* Al2 Au2 Sr1(100) [I4/mmm, No. 139], 4.3-Å-thick slab: DFT (r2SCAN) density of states within about 0.2 eV of the Fermi level 0.817 states/eV per atom
* C1 Hf2 Rh6 [Fm-3m, No. 225]: DFT (r2SCAN) density of states within about 0.2 eV of the Fermi level 0.651 states/eV per atom, shear modulus (Hill average) 111.0 GPa, Young's modulus (Hill average) 290.3 GPa, elastic constant C11 371.1 GPa, elastic constant C12 191.3 GPa, elastic constant C44 127.9 GPa
* Nb1 Si4 Ti1 [C2/m, No. 12]: r2SCAN+SOC density of states within about 0.2 eV of the Fermi level 0.439 states/eV per atom
* Nb2 Ru3 Ti3 [Cmmm, No. 65], under +3% shear between [010] and [100]: DFT (r2SCAN) density of states within about 0.2 eV of the Fermi level 0.704 states/eV per atom, energy relative to the unstrained cell 2.887 meV/atom, shear stress 2.025 GPa
* As1 Cu1 Se4 [C2/m, No. 12]: r2SCAN+D3(BJ) density of states within about 0.2 eV of the Fermi level 0.506 states/eV per atom
* Ca1 Cu1 Fe1 Ge2 [I-4m2, No. 119], (001) plane strained biaxially by +2.4%: DFT-PBEsol (remark: not the ground state) density of states within about 0.2 eV of the Fermi level 0.650 states/eV per atom, spin polarisation near the Fermi level -32.23 %, largest spin moment on one atom 2.063 μB, energy relative to the unstrained cell 6.402 meV/atom, mean in-plane stress, positive in tension 2.722 GPa
* Mo1 P1 [P-6m2, No. 187], (11-20) plane strained biaxially by +3%: mTASK density of states within about 0.2 eV of the Fermi level 0.356 states/eV per atom, mean Fermi velocity 6.709 10⁵ m/s
* Co1 Cu5 Ru2 [P3m1, No. 156]: PBEsol+SOC density of states within about 0.2 eV of the Fermi level 0.914 states/eV per atom, largest spin moment on one atom 1.307 μB, largest orbital moment on one atom, in size 0.075 μB
* Co4 Nb1 Sc1 [F-43m, No. 216], (110) plane strained biaxially by +2%: hybrid DFT (HSE06) density of states within about 0.2 eV of the Fermi level 0.652 states/eV per atom, energy relative to the unstrained cell 8.978 meV/atom, mean in-plane stress, positive in tension 5.671 GPa
* δ-AuSn [P63/mmc, No. 194], uniaxial [0001] strain of +1%: BLYP density of states within about 0.2 eV of the Fermi level 0.392 states/eV per atom, mean Fermi velocity 10.52 10⁵ m/s, energy relative to the unstrained cell 0.307 meV/atom, uniaxial stress, positive in tension 0.507 GPa
* Au5Al [P4/mmm], on the lattice of Pt5Al: DFT-PBEsol density of states within about 0.2 eV of the Fermi level 0.258 states/eV per atom, Drude plasma energy (mean over directions) 7.465 eV, Drude plasma energy (in the basal plane) 7.596 eV, resistivity times mean free path, ρλ (mean over directions) 9.765 10⁻¹⁶ Ω m², resistivity times mean free path, ρλ (in the basal plane) 9.133 10⁻¹⁶ Ω m², resistivity times mean free path, ρλ (along c) 11.33 10⁻¹⁶ Ω m²
* Hf3 S4 Te2 [C2/m, No. 12], +2% biaxial (100) strain at constant perpendicular cell length: DFT (LDA) density of states within about 0.2 eV of the Fermi level 0.149 states/eV per atom
* BaBi [C2/m]: DFT (LDA) density of states within about 0.2 eV of the Fermi level 0.358 states/eV per atom, mean Fermi velocity 3.361 10⁵ m/s
* Pt [Fm-3m]: DFT-PBEsol density of states within about 0.2 eV of the Fermi level 1.798 states/eV per atom, mean Fermi velocity 4.320 10⁵ m/s, shear modulus (Hill average) 67.24 GPa, Young's modulus (Hill average) 187.2 GPa, elastic constant C12 254.8 GPa, elastic constant C44 79.34 GPa; vs experiment: shear modulus = 64.2 GPa, Young's modulus = 170 GPa (polycrystal, wire), C12 = 250.7 GPa (single crystal, 300 K), C44 = 76.5 GPa (fcc)
* Cu3 In1 Y2 [P4mm, No. 99]: DFT-PBEsol density of states within about 0.2 eV of the Fermi level 0.615 states/eV per atom, shear modulus (Hill average) 37.72 GPa, Young's modulus (Hill average) 97.96 GPa, elastic constant C11 110.5 GPa, elastic constant C12 58.51 GPa, elastic constant C13 65.50 GPa
* Ge1 Ni2 [P-62m, No. 189]: DFT (r2SCAN) (remark: doubtful) density of states within about 0.2 eV of the Fermi level 0.346 states/eV per atom